DFT results

We ran r2SCAN on Ge2B2O5 (P1) and found that its dE_g/dP is -28.5 meV/GPa, its calculated volumetric deformation potential of the energy gap is 1.34 eV, its calculated logarithmic volume derivative of the minimum direct bandgap is 1.72 eV and its B is 47.0 GPa.
We ran r²SCAN+U on NiTaO4 (I4_1md) and found that its dE_g/dP is 17.4 meV/GPa, its calculated volumetric deformation potential of the energy gap is -3.29 eV, its calculated logarithmic volume derivative of the minimum direct bandgap is -3.61 eV, its log-log slope of magnetic moment versus volume is 1.63 and its B is 189 GPa.
We ran r2SCAN on BaMoO3(SeO3) (P2_1/c) and found that its dE_g/dP is -14.2 meV/GPa, its calculated volumetric deformation potential of the energy gap is 0.80 eV, its calculated logarithmic volume derivative of the minimum direct bandgap is 0.05 eV and its B is 56.6 GPa.
When BaAg2TiS4 (I222) is calculated with r2SCAN, the dE_g/dP is -65.8 meV/GPa, the calculated volumetric deformation potential of the energy gap is 2.61 eV, the calculated logarithmic volume derivative of the minimum direct bandgap is 2.61 eV and the B is 39.6 GPa.
We ran r2SCAN on Ca2P2O7·2H2O (P-1) and found that its dE_g/dP is 74.8 meV/GPa, its calculated volumetric deformation potential of the energy gap is -3.64 eV, its calculated logarithmic volume derivative of the minimum direct bandgap is -4.45 eV and its B is 48.6 GPa.
When RbPtO2 (Cmcm) is calculated with r2SCAN, the dE_g/dP is 5.5 meV/GPa, the calculated volumetric deformation potential of the energy gap is -0.11 eV, the calculated logarithmic volume derivative of the minimum direct bandgap is -0.09 eV, the log-log slope of magnetic moment versus volume is 0.10 and the B is 19.4 GPa.
We ran r²SCAN+rVV10 on Tl2CaBr4 (Pbam) and found that its dE_g/dP is -194 meV/GPa, its calculated volumetric deformation potential of the energy gap is 3.90 eV, its calculated logarithmic volume derivative of the minimum direct bandgap is 3.90 eV and its B is 20.2 GPa.
We ran r²SCAN+rVV10 on AgCdAlTe3 (Cm) and found that its dE_g/dP is 66.8 meV/GPa, its calculated volumetric deformation potential of the energy gap is -3.12 eV, its calculated logarithmic volume derivative of the minimum direct bandgap is -3.04 eV and its B is 46.7 GPa.
We ran r2SCAN on LaPS (Pnma) and found that its dE_g/dP is 17.5 meV/GPa, its calculated volumetric deformation potential of the energy gap is -1.28 eV, its calculated logarithmic volume derivative of the minimum direct bandgap is 0.64 eV and its B is 73.2 GPa.
We ran r2SCAN on K4PbO4 (P-1) and found that its dE_g/dP is 25.4 meV/GPa, its calculated volumetric deformation potential of the energy gap is -0.88 eV, its calculated logarithmic volume derivative of the minimum direct bandgap is -1.00 eV and its B is 34.5 GPa.
We ran r2SCAN on Cs2ZnOs(CN)6 (Fm-3m) and found that its dE_g/dP is 3.2 meV/GPa, its calculated volumetric deformation potential of the energy gap is -0.21 eV, its calculated logarithmic volume derivative of the minimum direct bandgap is -0.61 eV and its B is 64.2 GPa.
When EuC2O2N2 (R3c) is calculated with r2SCAN, the dE_g/dP is -49.5 meV/GPa, the calculated volumetric deformation potential of the energy gap is 2.68 eV, the calculated logarithmic volume derivative of the minimum direct bandgap is 2.66 eV, the log-log slope of magnetic moment versus volume is -0.01 and the B is 54.2 GPa.
When Fr2YbBr4 (I4/mmm) is calculated with r²SCAN+rVV10, the dE_g/dP is 107 meV/GPa, the calculated volumetric deformation potential of the energy gap is -2.00 eV, the calculated logarithmic volume derivative of the minimum direct bandgap is -2.00 eV and the B is 18.7 GPa.
When β-gallium(II) sulfide (P6_3/mmc) is calculated with r²SCAN+rVV10, the dE_g/dP is -189 meV/GPa, the calculated volumetric deformation potential of the energy gap is 5.17 eV, the calculated logarithmic volume derivative of the minimum direct bandgap is 1.78 eV and the B is 27.3 GPa. Experiment gives it a bulk modulus of 37 GPa.
When C2H5CuINS (P31c) is calculated with r²SCAN+rVV10, the dE_g/dP is -107 meV/GPa, the calculated volumetric deformation potential of the energy gap is 1.87 eV, the calculated logarithmic volume derivative of the minimum direct bandgap is 1.87 eV and the B is 17.4 GPa.
When copper monofluorophosphate (CuPO3F) (P-1) is calculated with r2SCAN, the dE_g/dP is 37.9 meV/GPa, the calculated volumetric deformation potential of the energy gap is -0.94 eV, the calculated logarithmic volume derivative of the minimum direct bandgap is -0.93 eV, the log-log slope of magnetic moment versus volume is -0.03 and the B is 24.9 GPa.
We ran r2SCAN on AgPtInO4 (Imma) and found that its dE_g/dP is 5.8 meV/GPa, its calculated volumetric deformation potential of the energy gap is -0.79 eV, its calculated logarithmic volume derivative of the minimum direct bandgap is -1.07 eV and its B is 137 GPa.
When Ba10(PO4)6S (P-3) is calculated with r2SCAN, the dE_g/dP is 11.1 meV/GPa, the calculated volumetric deformation potential of the energy gap is -0.73 eV, the calculated logarithmic volume derivative of the minimum direct bandgap is -0.73 eV and the B is 65.8 GPa.
When potassium hexafluoropalladate(IV) (K2PdF6) (P-3m1) is calculated with r2SCAN, the dE_g/dP is -2.9 meV/GPa, the calculated volumetric deformation potential of the energy gap is 0.09 eV, the calculated logarithmic volume derivative of the minimum direct bandgap is 0.08 eV and the B is 32.3 GPa.
We ran r2SCAN on Cs2PtH4 (P4_2/mnm) and found that its dE_g/dP is 114 meV/GPa, its calculated volumetric deformation potential of the energy gap is -1.56 eV, its calculated logarithmic volume derivative of the minimum direct bandgap is -1.54 eV and its B is 13.7 GPa.
We ran r²SCAN+rVV10 on MgB3O3(OH)5·5H2O (P-1) and found that its dE_g/dP is 123 meV/GPa, its calculated volumetric deformation potential of the energy gap is -5.33 eV, its calculated logarithmic volume derivative of the minimum direct bandgap is -5.83 eV and its B is 43.2 GPa.
When GdFeO3-type BiRhO3 is calculated with r2SCAN, the dE_g/dP is 6.9 meV/GPa, the calculated volumetric deformation potential of the energy gap is -1.33 eV, the calculated logarithmic volume derivative of the minimum direct bandgap is -1.46 eV and the B is 192 GPa.
When Sr3AlN3 (P6_3/m) is calculated with r2SCAN, the dE_g/dP is 18.7 meV/GPa, the calculated volumetric deformation potential of the energy gap is -1.16 eV, the calculated logarithmic volume derivative of the minimum direct bandgap is -1.16 eV and the B is 61.8 GPa.
We ran r2SCAN on CuCo4FeSe8 (F-43m) and found that its dE_g/dP is -6.4 meV/GPa, its calculated volumetric deformation potential of the energy gap is 0.61 eV, its calculated logarithmic volume derivative of the minimum direct bandgap is 1.35 eV, its log-log slope of magnetic moment versus volume is 0.72 and its B is 95.1 GPa.
When CaSn(BO3)2 (R-3) is calculated with r2SCAN, the dE_g/dP is 60.3 meV/GPa, the calculated volumetric deformation potential of the energy gap is -7.35 eV, the calculated logarithmic volume derivative of the minimum direct bandgap is -6.90 eV and the B is 122 GPa.
We ran r²SCAN+rVV10 on BiSb3Te3S3 (Cm) and found that its dE_g/dP is -260 meV/GPa, its calculated volumetric deformation potential of the energy gap is 4.51 eV, its calculated logarithmic volume derivative of the minimum direct bandgap is 4.51 eV and its B is 17.4 GPa.
We ran r2SCAN on CaCu2S2 (I4_1/amd) and found that its dE_g/dP is -58.5 meV/GPa, its calculated volumetric deformation potential of the energy gap is 2.76 eV, its calculated logarithmic volume derivative of the minimum direct bandgap is 2.76 eV and its B is 47.3 GPa.
We ran r2SCAN on CuPdO2 (Pmna) and found that its dE_g/dP is 6.8 meV/GPa, its calculated volumetric deformation potential of the energy gap is -1.12 eV, its calculated logarithmic volume derivative of the minimum direct bandgap is -1.43 eV, its log-log slope of magnetic moment versus volume is 0.12 and its B is 166 GPa.
When BaMgS2 (Pmmn) is calculated with r²SCAN+rVV10, the dE_g/dP is -24.2 meV/GPa, the calculated volumetric deformation potential of the energy gap is 1.31 eV, the calculated logarithmic volume derivative of the minimum direct bandgap is 1.31 eV and the B is 54.2 GPa.
We ran r2SCAN on BaCaMo2O8 (I-4m2) and found that its dE_g/dP is -15.2 meV/GPa, its calculated volumetric deformation potential of the energy gap is 0.94 eV, its calculated logarithmic volume derivative of the minimum direct bandgap is 0.05 eV and its B is 62.1 GPa.
We ran r²SCAN+rVV10 on C10H20CdN10O10 (P-1) and found that its dE_g/dP is -67.3 meV/GPa, its calculated volumetric deformation potential of the energy gap is 1.41 eV, its calculated logarithmic volume derivative of the minimum direct bandgap is 1.36 eV and its B is 20.9 GPa.
When TiNbSbO6 (P-1) is calculated with r2SCAN, the dE_g/dP is 14.9 meV/GPa, the calculated volumetric deformation potential of the energy gap is -1.63 eV, the calculated logarithmic volume derivative of the minimum direct bandgap is -1.63 eV and the B is 109 GPa.